{"formula": "3C-GaP", "case": "Cd_Ga-Zn_Ga associate", "xc": "HSE06", "binding energy (positive if they attract) (Cd_Ga(-1) + Zn_Ga(-1) + 2 h⁺ → Cd_Ga–Zn_Ga(0)) [eV]": 0.24, "binding energy (positive if they attract) (Cd_Ga(-1) + Zn_Ga(-1) + h⁺ → Cd_Ga–Zn_Ga(-1)) [eV]": 0.13, "binding energy (positive if they attract) (Cd_Ga(-1) + Zn_Ga(-1) → Cd_Ga–Zn_Ga(-2)) [eV]": -0.35}
{"formula": "h-BN", "sg": "P63/mmc", "case": "C on N's site next to a vacancy of B", "xc": "r2SCAN", "remark": "C_N–v_B(-3) may not be converged; C_N–v_B can rearrange into a lower defect; v_B can rearrange into a lower defect", "binding energy (positive if they attract) (C_N(-1) + v_B(-2) → C_N–v_B(-3)) [eV]": -0.97}
{"formula": "monoclinic HfO2", "case": "C_O-S_O associate", "xc": "HSE06", "remark": "the host may rearrange around C_O–S_O(+8); C_O–S_O(+8) may not be converged; the host may rearrange around C_O(+6); C_O(+6) may not be converged; a level of C_O–S_O may be missing", "binding energy (positive if they attract) (C_O(+6) + S_O(+2) → C_O–S_O(+8)) [eV]": -1.04}
{"formula": "ZnGaInO4", "sg": "P2/m, no. 10", "case": "W_In-Vac_Zn associate, ordered alloy", "xc": "PBE0", "remark": "W_In(+3) may not be converged", "binding energy (positive if they attract) (W_In(+3) + v_Zn(-1) → W_In–v_Zn(+2)) [eV]": 1.65, "binding energy (positive if they attract) (W_In(+3) + v_Zn(-2) → W_In–v_Zn(+1)) [eV]": 2.40}